Simulation summary

AuLaGe [P63mc, #186], +1.6% uniaxial strain along [0001] by r²SCAN → total energy per atom referenced to zero strain 1.187 meV atom⁻¹, uniaxial stress σ (positive in tension) 0.836 GPa
BiGd2O3Cl3 [Pmmn, #59] by PBE → atomic volume 21.8 Å³ per atom
FeCa2LiN2 [P42/mcm, #132] by r²SCAN → atomic volume 15.5 Å³ per atom
CoFe3Ti4H [I4mm, #107] by r²SCAN → mass per unit volume 6.37 g cm⁻³, signed distance to the hull of all other phases (positive above) 58 meV atom⁻¹, E_coh 4.69 eV per atom, total density of states (TDOS) at EF 0.44 per eV per atom
LaBeC5 [Amm2] by a learned potential, quasi-harmonic to first order, on a structure that the potential relaxed and DFT didn't → thermal expansion coefficient along the c axis at room temperature from a machine-learned potential -0.5 10⁻⁶/K
GaSc2CaC [P4/mmm, #123] by r²SCAN → mass per unit volume 3.52 g cm⁻³, signed distance to the hull of all other phases (positive above) 194 meV atom⁻¹, E_coh 4.56 eV per atom, total density of states (TDOS) at EF 0.77 per eV per atom
hexagonal GaYO3 [P63cm, #185] by r²SCAN → mass per unit volume 5.58 g cm⁻³, signed distance to the hull of all other phases (positive above) 38 meV atom⁻¹, E_coh 6.09 eV per atom
ZrTa4C5 [R-3m] by PBE → enthalpy of formation -0.67 eV per atom
TcScB4 [Cmmm, #65] by r²SCAN → enthalpy of formation -0.68 eV per atom
BeNi3(111) slab [Pm-3m, #221], no spin by PBE → work function φ 4.96 eV
LiNiSn [P63/mmc] by r²SCAN → total magnetic moment per atom 0.00 Bohr magnetons per atom
Be2Pd2Ni [I4/mmm, #139] by r²SCAN → compression modulus 187 GPa